Within DFT (r2SCAN), Cs2Li2SnO4 (P-1) is found to have a conventional cell volume of 325.3 Å³, a number of atoms in the cell of 18 and a volume per atom of 18.07 Å³. HfZr3AlN3 (P-6m2) was studied in optB88-vdW, where its conventional cell volume equals 228.5 Å³ and its number of atoms in the cell equals 16. Nb3SeBr4Cl3 (P3m1) was studied in r2SCAN+rVV10, where its conventional cell volume equals 270.7 Å³, its number of atoms in the cell equals 11 and its volume per atom equals 24.61 Å³. L12 UPb3 was studied in DFT-PBEsol (remark: not the ground state), where its conventional cell volume (4 atoms) equals 106.4 Å³.